Simulation summary

germanium antimonide (Fm-3m) | PET-OMat-S (machine-learned potential) | unit cell volume 198.1 Å³ | number of atoms in the cell 8